Q: What does HSE give for In$_5$HfLu$_2$ (space group Cmmm, orthorhombic)?
A: The cell volume V is 378.9 Å³ and the number of atoms in the cell is 16.

Q: What does r²SCAN give for CsPbI3 (space group Pm-3m)?
A: The cell volume V is 252.6 Å³ and the number of formula units Z is 1.

Q: What does r²SCAN+D3(BJ) give for C$_{16}$H$_{11}$BrO (space group P2$_1$/c, monoclinic)?
A: The cell volume V is 1191 Å³, the number of atoms in the cell is 116 and the volume per atom is 10.27 Å³.

Q: What does revPBE+D3 give for KV$_2$O$_{13}$I$_3$ (space group Ima2, orthorhombic)?
A: The cell volume V is 1144 Å³ and the number of formula units Z is 4.

Task: estimate the GGA-PBEsol result for Au2GaSn2 (space group Cmc21).
Answer: cell volume V (Z = 4) 473.4 Å³

Task: estimate the r²SCAN+rVV10 result for GaHg$_3$AsTeF$_4$ (space group P3m1, trigonal).
Answer: cell volume V 210.9 Å³ and number of atoms in the cell 10

Q: What does HSE give for Pb$_2$Ba (space group P$\bar{3}$m1, trigonal)?
A: The cell volume V (Z = 1) is 113.6 Å³.

Task: estimate the r²SCAN+U+rVV10 result for monoclinic W$_{18}$O$_{49}$.
Answer: cell volume V 881.1 Å³ and number of formula units Z 1

Task: estimate the GGA-PBEsol result for Sc6GaAl (space group Amm2).
Answer: cell volume V 329.9 Å³ and number of formula units Z 2

Task: estimate the r²SCAN result for Pr2AuP3 (space group Pnma, #62).
Answer: cell volume V (24 atoms) 538.6 Å³

Task: estimate the r²SCAN result for Pd$_{13}$Cu$_3$S$_7$ (space group R3m, rhombohedral).
Answer: cell volume V (hexagonal axes) 1062 Å³, number of formula units Z 3 and volume per atom 15.39 Å³

Task: estimate the PET-OMat-S (machine-learned potential) result for In2PAs (space group Pmn21).
Answer: cell volume V 224.1 Å³ and number of formula units Z 2

Q: What does GGA-PBEsol give for CuIrZn$_4$ (space group I4/mmm, tetragonal)?
A: The cell volume V (Z = 2) is 193.3 Å³.

Task: estimate the GGA-PBEsol result for A15 AuV$_3$.
Answer: cell volume V (8 atoms) 112.4 Å³ and volume per atom 14.04 Å³

Q: What does r²SCAN give for MgSc$_2$YC (space group P4/mmm, tetragonal)?
A: The cell volume V is 106.4 Å³ and the number of formula units Z is 1.

Task: estimate the SevenNet-l3i5 (machine-learned potential) result for Co$_6$BSnPb (space group P4/nmm, tetragonal).
Answer: cell volume V (Z = 2) 222.6 Å³